Q: What does r2SCAN give for Pd₄SrP₂ (P4₂/mnm, no. 136)?
A: The incompressibility is 123 GPa.

Task: estimate the r2SCAN result for Sr5AuZn4 (P4/mmm).
Answer: incompressibility 31 GPa